(010)-oriented monoclinic NaPSe3 surface (space group C2/m), 11.5 Å slab by SevenNet-0 (machine-learned potential) => surface energy per unit area 0.1 J/m2
triclinic C10H12CdN4O4 (space group P-1) by r²SCAN+rVV10 => in-plane electron effective mass 5.7 m0, m*_DOS (electrons) 4.0 m0, electron effective density of states (Nc) at 300 K 2e+20 per cm³, E_CB2 − E_CB1 0.52 eV, effective mass (holes) 38 m0, hole effective mass parallel to the layers 29 m0
cubic Ni2PbO4 (space group Fd-3m) by WC => magnetization M 0.4 μB per atom
C12H12N6O4 (space group P-1) by r²SCAN+rVV10 => distance to the convex hull 345 meV atom⁻¹, cohesive energy (E_coh) 4.86 eV/atom, ρ_calc 1.55 g/cm³